Simulation summary

1. Ta5Rh4Ir (P4/mmm): r2SCAN imaginary part of the interband dielectric function at 3 eV 21, imaginary part of the interband dielectric function at 5 eV 13
2. Ni18Bi3AsS16 (I4/mmm): r2SCAN imaginary part of the interband dielectric function at 0.5 eV 77, imaginary part of the interband dielectric function at 0.75 eV 51, imaginary part of the interband dielectric function at 1 eV 38, imaginary part of the interband dielectric function at 1.25 eV 30, imaginary part of the interband dielectric function at 1.5 eV 23, imaginary part of the interband dielectric function at 2 eV 23
3. MgAl3 intermetallic (P63/mmc): r2SCAN imaginary part of the interband dielectric function at 3 eV 5.6, imaginary part of the interband dielectric function at 5 eV 1.3
4. Y2FeRu3 intermetallic (R-3m): r2SCAN imaginary part of the interband dielectric function at 3 eV 15, imaginary part of the interband dielectric function at 5 eV 7.3
5. Sc6P2Se3S (C2/m): r2SCAN imaginary part of the interband dielectric function at 0.5 eV 24, imaginary part of the interband dielectric function at 0.75 eV 5.1, imaginary part of the interband dielectric function at 1 eV 4.3, imaginary part of the interband dielectric function at 1.25 eV 13, imaginary part of the interband dielectric function at 1.5 eV 6.8, imaginary part of the interband dielectric function at 2 eV 4.1
6. RhPdPt intermetallic (Pmmn): r2SCAN imaginary part of the interband dielectric function at 3 eV 12, imaginary part of the interband dielectric function at 5 eV 4.0
7. NdCu4Au intermetallic (F-43m): r2SCAN imaginary part of the interband dielectric function at 3 eV 13, imaginary part of the interband dielectric function at 5 eV 8.6
8. HfAgAu4 (C2/m): r2SCAN imaginary part of the interband dielectric function at 0.5 eV 50, imaginary part of the interband dielectric function at 0.75 eV 27, imaginary part of the interband dielectric function at 1 eV 17, imaginary part of the interband dielectric function at 1.25 eV 13, imaginary part of the interband dielectric function at 1.5 eV 12, imaginary part of the interband dielectric function at 2 eV 13
9. YRh2Ge2 (I4/mmm): r2SCAN imaginary part of the interband dielectric function at 3 eV 9.4, imaginary part of the interband dielectric function at 5 eV 8.7
10. Ta5Mo4 intermetallic (P-3m1): r2SCAN imaginary part of the interband dielectric function at 3 eV 20, imaginary part of the interband dielectric function at 5 eV 18
11. TaVCr4 intermetallic (F-43m): r2SCAN imaginary part of the interband dielectric function at 0.5 eV 60, imaginary part of the interband dielectric function at 0.75 eV 36, imaginary part of the interband dielectric function at 1 eV 28, imaginary part of the interband dielectric function at 1.25 eV 32, imaginary part of the interband dielectric function at 1.5 eV 38, imaginary part of the interband dielectric function at 2 eV 52
12. TbAu3Al7 intermetallic (R-3c): r2SCAN imaginary part of the interband dielectric function at 3 eV 22, imaginary part of the interband dielectric function at 5 eV 7.1
13. vanadium molybdenum silicide V12MoSi3 (Pmmm): r2SCAN imaginary part of the interband dielectric function at 3 eV 21, imaginary part of the interband dielectric function at 5 eV 11
14. yttrium nickel germanide YNi2Ge (P63/mmc): r2SCAN imaginary part of the interband dielectric function at 3 eV 7.5, imaginary part of the interband dielectric function at 5 eV 7.7
15. C16 copper dialuminide: r2SCAN imaginary part of the interband dielectric function at 0.5 eV 82, imaginary part of the interband dielectric function at 0.75 eV 31, imaginary part of the interband dielectric function at 1 eV 24, imaginary part of the interband dielectric function at 1.25 eV 19, imaginary part of the interband dielectric function at 1.5 eV 25, imaginary part of the interband dielectric function at 2 eV 31
16. Nb3SiS6 (P6322): r2SCAN imaginary part of the interband dielectric function at 3 eV 12, imaginary part of the interband dielectric function at 5 eV 12
17. barium indium bismuth antimonide Ba2In2Bi2Sb (C2/m): r2SCAN+rVV10 imaginary part of the interband dielectric function at 0.5 eV 37, imaginary part of the interband dielectric function at 0.75 eV 21, imaginary part of the interband dielectric function at 1 eV 11, imaginary part of the interband dielectric function at 1.25 eV 14, imaginary part of the interband dielectric function at 1.5 eV 14, imaginary part of the interband dielectric function at 2 eV 12
18. Cu3TeS2 (C2/m): r2SCAN imaginary part of the interband dielectric function at 0.5 eV 61, imaginary part of the interband dielectric function at 0.75 eV 38, imaginary part of the interband dielectric function at 1 eV 23, imaginary part of the interband dielectric function at 1.25 eV 14, imaginary part of the interband dielectric function at 1.5 eV 11, imaginary part of the interband dielectric function at 2 eV 8.3
19. ScPd5In4 intermetallic (P4/mmm): r2SCAN imaginary part of the interband dielectric function at 3 eV 9.2, imaginary part of the interband dielectric function at 5 eV 8.3
20. NbRuPd intermetallic (C2/m): r2SCAN imaginary part of the interband dielectric function at 0.5 eV 65, imaginary part of the interband dielectric function at 0.75 eV 46, imaginary part of the interband dielectric function at 1 eV 49, imaginary part of the interband dielectric function at 1.25 eV 42, imaginary part of the interband dielectric function at 1.5 eV 36, imaginary part of the interband dielectric function at 2 eV 36
21. titanium silver carbide Ti2AgC (P63/mmc): r2SCAN imaginary part of the interband dielectric function at 0.5 eV 45, imaginary part of the interband dielectric function at 0.75 eV 41, imaginary part of the interband dielectric function at 1 eV 54, imaginary part of the interband dielectric function at 1.25 eV 42, imaginary part of the interband dielectric function at 1.5 eV 21, imaginary part of the interband dielectric function at 2 eV 12
22. copper iron sulfide Cu3FeS8 (R-3): r2SCAN imaginary part of the interband dielectric function at 0.5 eV 32, imaginary part of the interband dielectric function at 0.75 eV 14, imaginary part of the interband dielectric function at 1 eV 4.9, imaginary part of the interband dielectric function at 1.25 eV 5.5, imaginary part of the interband dielectric function at 1.5 eV 6.5, imaginary part of the interband dielectric function at 2 eV 6.7
23. V3WMn2 intermetallic (P4/mmm): r2SCAN imaginary part of the interband dielectric function at 0.5 eV 69, imaginary part of the interband dielectric function at 0.75 eV 37, imaginary part of the interband dielectric function at 1 eV 40, imaginary part of the interband dielectric function at 1.25 eV 39, imaginary part of the interband dielectric function at 1.5 eV 37, imaginary part of the interband dielectric function at 2 eV 28
24. AuCuPtMg3Y3 (P-6): r2SCAN imaginary part of the interband dielectric function at 0.5 eV 84, imaginary part of the interband dielectric function at 0.75 eV 53, imaginary part of the interband dielectric function at 1 eV 30, imaginary part of the interband dielectric function at 1.25 eV 22, imaginary part of the interband dielectric function at 1.5 eV 20, imaginary part of the interband dielectric function at 2 eV 17
25. Sc5Ru4Pd (P4/mmm): r2SCAN imaginary part of the interband dielectric function at 3 eV 13, imaginary part of the interband dielectric function at 5 eV 12
26. Mg5Rh3 intermetallic (I4/mmm): r2SCAN imaginary part of the interband dielectric function at 3 eV 7.3, imaginary part of the interband dielectric function at 5 eV 4.3
27. LaAgZn2 (Cmcm): r2SCAN imaginary part of the interband dielectric function at 3 eV 9.3, imaginary part of the interband dielectric function at 5 eV 5.4
28. yttrium ruthenium copper carbide Y2RuCuC (P4/mmm): r2SCAN imaginary part of the interband dielectric function at 3 eV 9.2, imaginary part of the interband dielectric function at 5 eV 7.6
29. La2Fe2O7 (Fd-3m): r2SCAN+U imaginary part of the interband dielectric function at 0.5 eV 7.4, imaginary part of the interband dielectric function at 0.75 eV 10, imaginary part of the interband dielectric function at 1 eV 11, imaginary part of the interband dielectric function at 1.25 eV 5.3, imaginary part of the interband dielectric function at 1.5 eV 3.0, imaginary part of the interband dielectric function at 2 eV 2.2
30. LaCuSi2 (Cmcm): r2SCAN imaginary part of the interband dielectric function at 0.5 eV 58, imaginary part of the interband dielectric function at 0.75 eV 47, imaginary part of the interband dielectric function at 1 eV 31, imaginary part of the interband dielectric function at 1.25 eV 26, imaginary part of the interband dielectric function at 1.5 eV 27, imaginary part of the interband dielectric function at 2 eV 20
31. Yb3Ge5 (P-62m): r2SCAN imaginary part of the interband dielectric function at 0.5 eV 45, imaginary part of the interband dielectric function at 0.75 eV 51, imaginary part of the interband dielectric function at 1 eV 33, imaginary part of the interband dielectric function at 1.25 eV 26, imaginary part of the interband dielectric function at 1.5 eV 28, imaginary part of the interband dielectric function at 2 eV 22
32. scandium hafnium boride ScHfB4 (P6/mmm): r2SCAN imaginary part of the interband dielectric function at 3 eV 15, imaginary part of the interband dielectric function at 5 eV 7.6